First-principles data

| Compound | Symmetry | System | Functional | Result |
|---|---|---|---|---|
| CGeSi3 | R3m | - | PET-MAD-S 1.6 (machine-learned potential) | elastic constant C44 57.66 GPa; Poisson's ratio (Hill average) 0.257; Vickers hardness (empirical estimate) 9.520 GPa; longitudinal speed of sound in a polycrystal 7.504 km/s; transverse speed of sound in a polycrystal 4.290 km/s; elastic Debye temperature 558.9 K |
| KGdRu2O6 | P4/mmm | - | SevenNet-l3i5 (machine-learned potential) | elastic constant C44 51.72 GPa; Poisson's ratio (Hill average) 0.350; longitudinal speed of sound in a polycrystal 6.211 km/s; transverse speed of sound in a polycrystal 2.986 km/s; elastic Debye temperature 432.3 K |
| VPO5 | P4/nmm | relaxed from P4/n | PET-OMAD-S (machine-learned potential) | elastic constant C44 13.79 GPa; energy relative to the P4/nmm structure 0.00 meV/atom; Poisson's ratio (Hill average) 0.242; longitudinal speed of sound in a polycrystal 5.371 km/s; transverse speed of sound in a polycrystal 3.134 km/s; elastic Debye temperature 452.7 K |
| BaCaNi2Si2 | P4mm | - | MACE-MPA-0 (machine-learned potential) | elastic constant C44 22.08 GPa; Poisson's ratio (Hill average) 0.221; longitudinal speed of sound in a polycrystal 3.942 km/s; transverse speed of sound in a polycrystal 2.360 km/s; elastic Debye temperature 273.8 K |